We ran r²SCAN on Mg₂AgAlSe₄ in I4̄2m (biaxial ε∥ = +1.6%, (001) plane) (remark: without LO-TO splitting) and found that its maximum zone-center phonon frequency (no LO-TO splitting) is 352 cm-1.
When ZrBr4 in P2/c is calculated with r2SCAN+rVV10, the effective hole mass parallel to b is 1.4 m₀, the effective hole mass 2° away from the [101] direction is 1.4 m₀ and the effective hole mass 3° away from the [101̄] direction is 22 m₀.
We ran MS0 on PtAlO₄ in Cmmm and found that its calculated band gap is 0.0 eV.
We ran r2SCAN+rVV10 on Ca₂InThTe₄ in I4/mmm and found that its compression modulus is 46 GPa.
When LaPdMnGe₂ in I4̄m2 (biaxial ε∥ = +2%, (110) plane) is calculated with r2SCAN+rVV10, the average volume per atom is 20 Å³ per atom.
We ran r2SCAN+U on NaSmCoWO6 in P21 and found that its average volume per atom is 12 Å³ per atom.
We ran r²SCAN on Ta₂FeCoRh₂Zn₂ in P4̄m2 and found that its Vzz at the Co nucleus is -0.11 ×10²¹ V/m², its asymmetry parameter of the electric field gradient at Co is 0.00, its magnitude of the Co quadrupole coupling constant is 1.12 MHz, its max. NQR freq. (Co) is 0.241 MHz, its Vzz at the Zn nucleus is -0.43 ×10²¹ V/m² and its asymmetry parameter of the electric field gradient at Zn is 0.02.
We ran r2SCAN+rVV10 on Cs₂Se₅ in C2/m and found that its average Bader charge of Cs is 0.79 e and its average Bader charge of Se is -0.32 e.
When BiAuS₂ in R3̄m is calculated with r2SCAN shifted to the HSE06 gap + spin-orbit coupling, the calculated absorption threshold measured from the band-gap energy is 0.91 eV, the threshold energy for direct absorption of 10 per micrometer is 2.17 eV, the α at 589 nm (direct transitions only) is 6.6 per μm and the ideal solar cell efficiency for a 0.5 μm thick absorber with direct absorption only is 10.3 %.
We ran r²SCAN on Sc10B2Cl15 in P-1 and found that its partial DOS of Sc 3d states at EF per eV and Sc atom is 0.86, its partial DOS of B 2p states at EF per eV and B atom is 0.016 and its partial DOS of Cl 3p states at EF per eV and Cl atom is 0.025.
When Cs₂NiF₅ in P4/mmm (uniaxial strain ∥ [001]: -2.4%) is calculated with sX-LDA, the magnetic moment is 0.0 Bohr magnetons per atom.
When a sheet of Ni₅SnSe₂ in I4/mmm (1L) is calculated with LDA, the energy of cleavage is 0.3 J/m^2.
When LiLa4CoO8 in Cmmm is calculated with r2SCAN+U, the bulk-to-shear modulus ratio is 1.80, the compressional wave velocity is 6.07 km s⁻¹, the shear-wave speed cs is 3.43 km s⁻¹, the mean sound velocity vm is 3.81 km s⁻¹, the θ_Debye is 483 K and the minimum phonon thermal conductivity is 1.3 W m-1 K-1.
We ran r2SCAN + spin-orbit coupling on electrons in Sr₂CaBi₂ in P3̄m1 (remark: The undoped crystal's own electrons and holes change the coefficient by 10 μV/K or more up to 10¹⁸ per cm³ at 600 K and up to 10¹⁹ at 900 K, and the second set's often at heavier doping and lower temperature too. Those values hang on the gap, and on giving electrons and holes the same relaxation time. r2SCAN usually makes a gap too narrow. HSE06 gives these bands a gap of 0.32 eV) and found that its peak τ-scaled power factor σS²/τ at 300 K under the constraint abs(S) ≥ 100 μV K⁻¹ is 4.6 ×10¹⁰ W/(m K² s).
When Ta₃Nb₂In in C2/m is calculated with r²SCAN, the Vzz at the In nucleus is 6.62 ×10²¹ V/m², the asymmetry parameter of the electric field gradient at In is 0.40, the magnitude of the In quadrupole coupling constant is 124 MHz and the max. NQR freq. (In) is 20.3 MHz.
We ran r²SCAN on EuAu4Si2 in Cmmm and found that its exothermicity of the reaction with Mg(s) is 1.19 eV per Mg atom and its first-step mass gain due to Mg uptake is 1.6 %.